Simulation summary

CoO2 in Pnma, #62 / r²SCAN+rVV10 / largest site-resolved magnetic moment 0.60 μB / saturation magnetization 0.00 T / magnitude of the spin polarisation of the Fermi-level density of states 0.0 % / magnetic energy difference ΔE = E_other − E_FM (lowest-energy other order) -17.1 meV per magnetic atom
CrRuO4 in P2/c, #13 / PBE+U / largest site-resolved magnetic moment 2.28 μB / saturation magnetization 0.00 T